olivine-type NaTmGeO₄ / DFT-r2SCAN / pressure derivative of the highest mode frequency: 4.8 cm-1/GPa / mode Grüneisen parameter γ(ω_max): 0.59 / γ_min for phonon modes with ω ≥ 50 cm-1: -0.2 / bulk modulus of elasticity: 103 GPa
K3Ba2UTe6 in C2/m / r²SCAN+rVV10 / EFG Vzz (Ba): 3.37 ×10²¹ V/m² / asymmetry parameter of the electric field gradient at Ba: 0.09 / Ba NQCC (absolute value): 19.2 MHz / highest Ba NQR frequency: 9.63 MHz
H in Cu at 400 K / DFT-r2SCAN / Gibbs energy of GB segregation: -0.224 eV / solute segregation energy at the strongest trapping site: -0.298 eV / volume change per dissolved impurity atom: 2.89 Å3
ordered In₀.₈Ga₀.₂P₀.₂As₀.₈ in Imm2 / BEEF-vdW / lowest zone-center optical phonon frequency (negative if imaginary): 42.20 cm⁻¹
Ca₂AlTaO₆ in Fm-3m / DFT (LDA) / cell volume per atom: 11.0 Å³ per atom
Sr₂InGaS₅ in Cmc2₁ / DFT-r2SCAN / electron Fröhlich parameter αe: 1.99 / polaron binding energy for electrons: 58 meV / e⁻ polaron eff. mass: 0.71 m₀ / Fröhlich coupling constant α for holes: 3.06 / binding energy of the hole polaron: 91 meV / effective mass of the hole polaron: 2.8 m₀
quicklime / vdW-DF2 / calculated minimum direct energy gap: 4.10 eV; vs observed: smallest direct gap = 6.88 eV (NaCl type, single crystal, 2 K, direct gap at X point)
terbium calcium oxyborate in Cm, calculated at 300 K / DFT-r2SCAN / median speed of heat-carrying phonons: 2.7 km/s
amorphous arsenic-tellurium-selenium (24 at.% As, 8 at.% Te and 68 at.% Se) / r²SCAN+rVV10 (remark: a learned potential made the glass) / mass density (ρ): 4.485 g/cc / E: 15.088 GPa / average coordination number: 2.257 / average distance between bonded atoms: 2.441 Å / ΔE_form: 0.023 eV atom⁻¹
ZrCu₂Al₂ in P4/nmm / DFT-r2SCAN / DOS at the Fermi level: 0.44 per eV per atom
Pt₃B₂ in R-3c / DFT-r2SCAN / total magnetic moment per atom: 0.00 Bohr magnetons per atom
Sb₂Se₃(100)/Sb₂S₃(100) heterointerface / r²SCAN+rVV10 with HSE06 band edges / barrier height for holes going from Sb₂Se₃ to Sb₂S₃: 0.24 eV / barrier height for electrons going from Sb₂S₃ to Sb₂Se₃: -0.20 eV
Re₂Co₂₁B₆ in Fm-3m / DFT-r2SCAN / average Bader charge of Re: 0.23 e / average Bader charge of Co: 0.10 e / average Bader charge of B: -0.42 e
YPdPtIn in P-3m1 / DFT-r2SCAN / Re(ε) at 633 nm: -3.8 / ε″(633 nm): 11
Ta4V5B8 in I4/m / DFT-r2SCAN / total magnetic moment per atom: 0.00 Bohr magnetons per atom
LiIr₃ in Imm2 / DFT-r2SCAN (remark: metallic, and in good metals electrons carry most of the heat) / ratio of bulk modulus to shear modulus: 2.15 / compressional wave velocity: 4.93 km/s / vt: 2.64 km/s / average speed of sound: 2.95 km/s / Debye temperature: 368 K / minimum lattice contribution to the thermal conductivity: 1.0 W/m-K
Ti(0001) deposited on TiNb₃O₆(10-11) / r²SCAN+rVV10 / shortest interatomic distance across the interface: 1.93 Å / interface dipole potential step ΔV: 0.59 eV
Ba₂ThS₆ in P4₂/nmc / r²SCAN+rVV10 shifted to the HSE06 gap / calculated offset of the absorption onset above the band gap: 0.37 eV / photon energy at which the direct absorption coefficient reaches 10 μm⁻¹: 3.89 eV / absorption coefficient at 589 nm from direct transitions: 0.00 per μm / η_max of an ideal 0.5 μm thick solar cell (direct transitions only): 6.7 %
Sn₂PtSe₂S₄ in Cm / HSE06+D3 / calculated E_gap: 1.65 eV
ZrTaCu in P4/nmm / DFT-r2SCAN / nearest-neighbour spacing d(Cu–Cu): 2.68 Å / minimum Zr–Cu interatomic distance: 2.75 Å / nearest-neighbour spacing d(Ta–Ta): 2.80 Å
HfTaCAs in P6₃mc / DFT-r2SCAN / shear elastic modulus: 139 GPa / E: 340 GPa / transverse contraction ratio: 0.23 / calculated density: 12.5 g/cc / inverse volume compressibility: 207 GPa / universal anisotropy index A^U: 0.25
AsS in Pbcn / DFT-HSE06 / calculated minimum direct energy gap: 1.21 eV / calculated Eg (with SOC): 1.20 eV; vs observed: AsS (realgar, P21/c): band gap = 2.5 eV
ZnInGeN3 in P21, Al substituting for Ge, 1 in 6 / DFT-PBEsol / ΔE_sub: -0.56 eV
TaSe₅ in Cmcm / r²SCAN+D4 / energy per unit area required to peel a layer from the bulk: 14.6 meV/Å² / exfoliation energy per unit area without the van der Waals term: 4.07 meV/Å²